DFT results

PdCuSi2 [#123] by optB88-vdW (remark: doubtful) => mean Fermi velocity ⟨v_F⟩ 7.957 10⁵ m/s